formula  space group  method  volume of the unit cell [Å³]  number of formula units Z
Nb<sub>5</sub>Se<sub>4</sub>  No. 87  DFT (r2SCAN)  341.1  2